[r2SCAN] Zr2CoAu (P4/mmm, tetragonal): mean Bader basin volume (Zr) = 14.9 Å³, mean Bader basin volume (Co) = 18.8 Å³, mean Bader basin volume (Au) = 24.6 Å³
[r2SCAN] Ti6NbZn (P4/mmm, tetragonal): mean Bader basin volume (Ti) = 14.7 Å³, mean Bader basin volume (Nb) = 26.1 Å³, mean Bader basin volume (Zn) = 21.6 Å³
[r2SCAN] Ca2MnGaSe5 (Cmc2_1, orthorhombic): mean Bader basin volume (Ca) = 14.4 Å³, mean Bader basin volume (Mn) = 12.0 Å³, mean Bader basin volume (Ga) = 13.8 Å³, mean Bader basin volume (Se) = 32.3 Å³
[r2SCAN] SrPt2P3 (P21/c): mean Bader basin volume (Sr) = 20.6 Å³, mean Bader basin volume (Pt) = 25.8 Å³, mean Bader basin volume (P) = 19.5 Å³
[r2SCAN] Ag4Zn2Ga5 (C2/m): mean Bader basin volume (Ag) = 17.8 Å³, mean Bader basin volume (Zn) = 14.5 Å³, mean Bader basin volume (Ga) = 16.6 Å³
[r2SCAN] BiSnTaO6 (P-31c, trigonal): mean Bader basin volume (Bi) = 18.1 Å³, mean Bader basin volume (Sn) = 9.9 Å³, mean Bader basin volume (Ta) = 9.0 Å³, mean Bader basin volume (O) = 14.3 Å³
[r2SCAN] Pb2VO2(SeO3)2Cl (P2_1, monoclinic): mean Bader basin volume (Pb) = 22.4 Å³, mean Bader basin volume (V) = 6.5 Å³, mean Bader basin volume (Se) = 14.9 Å³, mean Bader basin volume (Cl) = 30.0 Å³, mean Bader basin volume (O) = 13.9 Å³
[r2SCAN] BaAgAl (P2_1/c, monoclinic): mean Bader basin volume (Ba) = 30.1 Å³, mean Bader basin volume (Ag) = 33.1 Å³, mean Bader basin volume (Al) = 24.5 Å³
[r2SCAN] uranium monoarsenide (UAs) (R-3m, rhombohedral): mean Bader basin volume (U) = 22.6 Å³, mean Bader basin volume (As) = 28.8 Å³
[r2SCAN] MoZn5 (Cmmm, orthorhombic): mean Bader basin volume (Mo) = 16.7 Å³, mean Bader basin volume (Zn) = 13.5 Å³
[r2SCAN] CaScRh4 (F-43m, cubic): mean Bader basin volume (Ca) = 12.1 Å³, mean Bader basin volume (Sc) = 11.6 Å³, mean Bader basin volume (Rh) = 19.3 Å³
[r2SCAN+rVV10] MnIrO6 (C2, monoclinic): mean Bader basin volume (Mn) = 6.5 Å³, mean Bader basin volume (Ir) = 10.1 Å³, mean Bader basin volume (O) = 13.5 Å³
[r2SCAN] LiRaGaF6 (P312, trigonal): mean Bader basin volume (Li) = 3.0 Å³, mean Bader basin volume (Ra) = 29.9 Å³, mean Bader basin volume (Ga) = 6.5 Å³, mean Bader basin volume (F) = 15.8 Å³
[r2SCAN] Ca5Pd2Ag (I4/mcm, tetragonal): mean Bader basin volume (Ca) = 17.2 Å³, mean Bader basin volume (Pd) = 38.5 Å³, mean Bader basin volume (Ag) = 54.9 Å³
[r2SCAN] Ti2TaGaC2 (P6_3/mmc, hexagonal): mean Bader basin volume (Ti) = 9.6 Å³, mean Bader basin volume (Ta) = 10.9 Å³, mean Bader basin volume (Ga) = 22.1 Å³, mean Bader basin volume (C) = 12.2 Å³
[r2SCAN] MgPd6Sb (P4/mmm, tetragonal): mean Bader basin volume (Mg) = 5.5 Å³, mean Bader basin volume (Pd) = 17.2 Å³, mean Bader basin volume (Sb) = 16.6 Å³